First-principles data

At the r²SCAN level, ZrHf2Ce3P6 (C2/m) shows an energy above hull of 11 meV/atom, a cohesive energy of 5.83 eV/atom, a states at Fermi level of 0.70 per eV per atom, an unenhanced Sommerfeld coefficient of 19.9 mJ/(mol K²), a density of 6.84 g/cm³ and a formation energy with spin-orbit coupling of -1.611 eV/atom.

According to r²SCAN, AgSnO(AsO4) (C2/c) has an isochoric heat capacity (50 K) of 35.2 J/(mol K), an isochoric heat capacity (100 K) of 76.0 J/(mol K), an isochoric heat capacity (200 K) of 124.8 J/(mol K), an isochoric heat capacity (298 K) of 151.2 J/(mol K), an isochoric heat capacity (600 K) of 183.2 J/(mol K) and an isochoric heat capacity (1000 K) of 192.8 J/(mol K).

According to PET-OMAD-S (machine-learned potential), In2Se5 (I4/m) has an entropy at 298.15 K of 285.04 J/(mol K).

At the PBEsol+DMFT level, α-Ti (P6_3/mmc) shows an electronic heat capacity coefficient γ of 2.717 mJ/(mol K²). Experiment gives it a Sommerfeld coefficient of 3.35 mJ/(mol K²) (normal state, low-temperature heat capacity).

According to r²SCAN, harmonic, MoSi2-type Pd2Hf has a ratio of the lowest phonon gap's upper edge to its lower (1 if there is no gap) by r2SCAN of 1.05, a zero-point energy by r2SCAN of 22.2 meV per atom and a vibrational entropy at 298 K by r2SCAN of 121.8 J/(mol K).

At the r²SCAN+rVV10 level, La2InSb4 (P-4m2) shows an energy above hull of 18 meV/atom, a cohesive energy of 4.10 eV/atom, a states at Fermi level of 0.25 per eV per atom, an unenhanced Sommerfeld coefficient of 4.20 mJ/(mol K²), a density of 6.80 g/cm³ and a formation energy with spin-orbit coupling of -0.923 eV/atom.

At the r²SCAN level, LiO8 (R-3m) shows an energy above hull of 56 meV/atom, a cohesive energy of 3.01 eV/atom, a states at Fermi level of 0.03 per eV per atom, an unenhanced Sommerfeld coefficient of 0.63 mJ/(mol K²) and a density of 2.05 g/cm³.

At the r²SCAN+rVV10 level, Rb4Ce3PaS8 (R-3m) shows an energy above hull of 23 meV/atom, a cohesive energy of 5.00 eV/atom, a states at Fermi level of 0.50 per eV per atom, an unenhanced Sommerfeld coefficient of 18.7 mJ/(mol K²), a density of 4.44 g/cm³ and a formation energy with spin-orbit coupling of -2.019 eV/atom.

According to r²SCAN, Mn4TaHf (P-6m2) has an energy above hull of 2 meV/atom, a cohesive energy of 4.68 eV/atom, a states at Fermi level of 0.50 per eV per atom, an unenhanced Sommerfeld coefficient of 7.02 mJ/(mol K²), a density of 10.68 g/cm³ and a formation energy with spin-orbit coupling of -0.141 eV/atom.

At the r²SCAN+rVV10 level, amorphous Si80Mg20 oxynitride with 16% N (remark: a learned potential made the glass) shows a vibrational entropy at 300 K of 1.62 k_B per atom and a zero-point energy of 101 meV/atom.

At the r²SCAN level, Mn3Ti2Ge (R-3m) shows an energy above hull of 79 meV/atom, a cohesive energy of 4.09 eV/atom, a states at Fermi level of 0.63 per eV per atom, an unenhanced Sommerfeld coefficient of 9.00 mJ/(mol K²) and a density of 6.47 g/cm³.

At the r²SCAN level, OsB (P-6m2) shows a lowest optical phonon at the zone centre (negative if imaginary) of 568.3 cm⁻¹, a mean linear thermal expansion coefficient at 300 K of 4.370 10⁻⁶/K, a thermal expansion coefficient across the c axis at 300 K of 4.550 10⁻⁶/K, a thermal expansion coefficient along the c axis at 300 K of 4.012 10⁻⁶/K, a mean Grüneisen parameter at 300 K of 1.674 and a heat capacity at constant pressure at 300 K of 37.10 J/(mol K).

According to r²SCAN, AuPd2AgO4 (P2/m) has an energy above hull of 12 meV/atom, a cohesive energy of 3.64 eV/atom, a states at Fermi level of 0.07 per eV per atom, an unenhanced Sommerfeld coefficient of 1.28 mJ/(mol K²), a density of 9.15 g/cm³ and a formation energy with spin-orbit coupling of -0.406 eV/atom.

At the PBEsol+DMFT level, CrWV4 (P4/mmm) shows an electronic heat capacity coefficient γ of 22.020 mJ/(mol K²).

At the r²SCAN level, Cu3Ta4 (P6/mmm) shows an energy above hull of 25 meV/atom, a cohesive energy of 6.20 eV/atom, a states at Fermi level of 0.68 per eV per atom, an unenhanced Sommerfeld coefficient of 11.20 mJ/(mol K²), a density of 14.33 g/cm³ and a formation energy with spin-orbit coupling of 0.020 eV/atom.

At the r²SCAN level, GaAuNb3 (P2_13) shows an energy above hull of 88 meV/atom, a cohesive energy of 5.34 eV/atom, a states at Fermi level of 0.40 per eV per atom, an unenhanced Sommerfeld coefficient of 4.75 mJ/(mol K²), a density of 10.62 g/cm³ and a formation energy with spin-orbit coupling of -0.257 eV/atom.

At the PBEsol+DMFT level, Ga2CuIr2FeTi2 (P-4m2) shows an electronic heat capacity coefficient γ of 29.296 mJ/(mol K²).

According to r²SCAN, Ga5Lu3 (Pnma) has an energy above hull of 0.0 meV/atom, a cohesive energy of 4.06 eV/atom, a states at Fermi level of 0.45 per eV per atom, an unenhanced Sommerfeld coefficient of 8.40 mJ/(mol K²) and a density of 9.25 g/cm³.

At the PET-MAD, by thermodynamic integration level, Al21Pd8 (I4_1/a) shows a melting point by a universal potential of 1028 K, a heat of fusion by a universal potential of 392 kJ/mol and a change of volume on melting by a universal potential of 4.6 %.

According to r²SCAN+U, Ca2FePtO6 (P21/c) has an energy above hull of 21 meV/atom, a states at Fermi level of 0.50 per eV per atom, an unenhanced Sommerfeld coefficient of 11.8 mJ/(mol K²), a density of 6.23 g/cm³ and a formation energy with spin-orbit coupling of -2.064 eV/atom.

At the r²SCAN, harmonic, at constant volume level, pyrite-type ZnSe2 (element: Zn) shows a harmonic heat capacity at 298 K by r2SCAN of 71.7 J/(mol K).

At the PBEsol+DMFT level, C15 Ni2La shows an electronic heat capacity coefficient γ of 3.369 mJ/(mol K²). Experiment gives Ni2La (phase not stated) a Sommerfeld coefficient of 12.519 mJ/(mol K²) (low-temperature heat capacity).

At the PBEsol+DMFT level, Ni2S3 (R-3m) (at 4.5 gigapascals) shows an electronic heat capacity coefficient γ of 5.095 mJ/(mol K²).

According to PBEsol+DMFT, AgNi7 (Fm-3m) has an electronic heat capacity coefficient γ of 172.88 mJ/(mol K²).